First-principles data

Formula & Space group & Functional & Result \\
\hline
face-centered cubic Pt & - & GFN1-xTB (tight binding) & volume of the unit cell (4 atoms) 69.10 Å³; volume per atom 17.27 Å³ \\
La2TaN3O & Immm & PBEsol & conventional cell volume 204.1 Å³; number of atoms in the cell 14; volume per atom 14.58 Å³ \\
body-centered cubic V & - & r2SCAN & unit-cell volume (2 atoms) 26.55 Å³ \\
La$_{5}$Si$_{2}$O$_{12}$ & C2/m & SevenNet-0 (machine-learned potential) & cell volume V 551.5 Å³; number of atoms in the cell 38 \\